First-principles data

When TaGaO4 (space group Pbcn) is calculated with r²SCAN, the O 2p orbital occupancy per atom is 4.9 and the normalized first moment of the occupied O 2p projected density of states about the VBM is -2.46 eV. We ran r²SCAN on RhMgPr (space group Pnma) and found that its Pr 5d orbital occupancy per atom is 2.4, its Pr 5d-band center vs. E_F (occupied states) is -2.16 eV, its Rh 4d orbital occupancy per atom is 8.7 and its Rh 4d-band center vs. E_F (occupied states) is -2.21 eV. When PtZrGe (space group Pnma) is calculated with r²SCAN, the Zr 4d orbital occupancy per atom is 3.1, the Zr 4d-band center vs. E_F (occupied states) is -2.65 eV, the Pt 5d orbital occupancy per atom is 8.9, the Pt 5d-band center vs. E_F (occupied states) is -4.17 eV, the Ge 4s orbital occupancy per atom is 1.3 and the Ge 4s-band center vs. E_F (occupied states) is -9.84 eV. When SnIrCoMg (space group F-43m) is calculated with r²SCAN, the Sn 5p orbital occupancy per atom is 3.2 and the Sn 5p-band center vs. E_F (occupied states) is -4.24 eV. When ordered Mg2PtIn0.5Ga0.5 (space group P-6m2) is calculated with r²SCAN, the Ga 4s orbital occupancy per atom is 1.5, the Ga 4s-band center vs. E_F (occupied states) is -6.47 eV, the Ga 4p orbital occupancy per atom is 2.9 and the Ga 4p-band center vs. E_F (occupied states) is -2.92 eV. We ran r²SCAN on GaPd3Sr6 (space group P21/m) and found that its Pd 4d orbital occupancy per atom is 9.7, its Pd 4d-band center vs. E_F (occupied states) is -2.79 eV, its Ga 4s orbital occupancy per atom is 1.7, its Ga 4s-band center vs. E_F (occupied states) is -5.92 eV, its Ga 4p orbital occupancy per atom is 3.0 and its Ga 4p-band center vs. E_F (occupied states) is -1.26 eV. When RhBa2OF6 (space group Cc) is calculated with r²SCAN, the Ba 5p orbital occupancy per atom is 5.9, the normalized first moment of the occupied Ba 5p projected density of states about the VBM is -10.50 eV, the Rh 4d orbital occupancy per atom is 6.8, the normalized first moment of the occupied Rh 4d projected density of states about the VBM is -3.20 eV, the O 2p orbital occupancy per atom is 4.8 and the normalized first moment of the occupied O 2p projected density of states about the VBM is -3.58 eV. We ran r²SCAN+rVV10 on In2Sr6ON (space group Fm-3m) and found that its In 5s orbital occupancy per atom is 1.6, its normalized first moment of the occupied In 5s projected density of states about the VBM is -4.91 eV, its In 5p orbital occupancy per atom is 3.3, its normalized first moment of the occupied In 5p projected density of states about the VBM is -0.71 eV, its O 2p orbital occupancy per atom is 5.4 and its normalized first moment of the occupied O 2p projected density of states about the VBM is -3.47 eV. When Hf3Nb2Sn3 (space group P63/mcm) is calculated with r²SCAN, the Hf 5d orbital occupancy per atom is 3.1, the Hf 5d-band center vs. E_F (occupied states) is -2.14 eV, the Nb 4d orbital occupancy per atom is 4.4, the Nb 4d-band center vs. E_F (occupied states) is -2.22 eV, the Sn 5s orbital occupancy per atom is 1.2 and the Sn 5s-band center vs. E_F (occupied states) is -8.51 eV. When Ca2SbBr (space group C2/c) is calculated with r²SCAN+rVV10, the Sb 5s orbital occupancy per atom is 1.8, the normalized first moment of the occupied Sb 5s projected density of states about the VBM is -8.16 eV, the Sb 5p orbital occupancy per atom is 5.0, the normalized first moment of the occupied Sb 5p projected density of states about the VBM is -1.17 eV, the Br 4p orbital occupancy per atom is 5.7 and the normalized first moment of the occupied Br 4p projected density of states about the VBM is -4.88 eV. When Zn2Ba2B6O13 (space group P-1) is calculated with r²SCAN, the Ba 5p orbital occupancy per atom is 5.9, the normalized first moment of the occupied Ba 5p projected density of states about the VBM is -10.69 eV, the Zn 3d orbital occupancy per atom is 9.9, the normalized first moment of the occupied Zn 3d projected density of states about the VBM is -3.93 eV, the B 2p orbital occupancy per atom is 1.1 and the normalized first moment of the occupied B 2p projected density of states about the VBM is -5.14 eV. When Ba6SbS2Cl3 (space group C2/m) is calculated with r²SCAN+rVV10, the Ba 5p orbital occupancy per atom is 5.9, the Ba 5p-band center vs. E_F (occupied states) is -14.79 eV, the Sb 5s orbital occupancy per atom is 1.8, the Sb 5s-band center vs. E_F (occupied states) is -8.91 eV, the Sb 5p orbital occupancy per atom is 5.0 and the Sb 5p-band center vs. E_F (occupied states) is -2.11 eV. We ran r²SCAN on Nb4TaSc (space group P-1) and found that its Sc 3d orbital occupancy per atom is 1.8, its Sc 3d-band center vs. E_F (occupied states) is -1.33 eV, its Ta 5d orbital occupancy per atom is 3.9, its Ta 5d-band center vs. E_F (occupied states) is -1.73 eV, its Nb 4d orbital occupancy per atom is 4.3 and its Nb 4d-band center vs. E_F (occupied states) is -1.65 eV. When Li2RbAsI6 (space group R-3) is calculated with r²SCAN+rVV10, the Rb 4p orbital occupancy per atom is 6.0, the normalized first moment of the occupied Rb 4p projected density of states about the VBM is -10.13 eV, the As 4s orbital occupancy per atom is 2.0, the normalized first moment of the occupied As 4s projected density of states about the VBM is -9.75 eV, the As 4p orbital occupancy per atom is 2.7 and the I 5p orbital occupancy per atom is 5.4. When tavorite LiMnPO5H is calculated with r²SCAN+U, the Mn 3d orbital occupancy per atom is 4.9, the normalized first moment of the occupied Mn 3d projected density of states about the VBM is -3.70 eV, the H 1s orbital occupancy per atom is 0.3, the normalized first moment of the occupied H 1s projected density of states about the VBM is -6.74 eV, the P 3p orbital occupancy per atom is 1.0 and the normalized first moment of the occupied P 3p projected density of states about the VBM is -5.75 eV. We ran r²SCAN on PdRu2La6 (space group C2/m) and found that its La 5d orbital occupancy per atom is 2.1, its La 5d-band center vs. E_F (occupied states) is -1.66 eV, its La 4f orbital occupancy per atom is 0.2, its La 4f-band center vs. E_F (occupied states) is -1.86 eV, its Ru 4d orbital occupancy per atom is 7.4 and its Ru 4d-band center vs. E_F (occupied states) is -2.16 eV.